{"formula": "SrRuSi", "sg": "P4/nmm", "xc": "derived from VASP (r²SCAN) and from the RPA on formation and cohesion (on r²SCAN's orbitals)", "RPA correction to the DFT formation energy [eV per atom]": 0.12}
{"formula": "TiAs (titanium monoarsenide)", "sg": "P63/mmc", "xc": "derived from our DFT code (PBEsol) and from the RPA on formation and cohesion (on r²SCAN's orbitals)", "RPA correction to the DFT formation energy [eV per atom]": 0.04}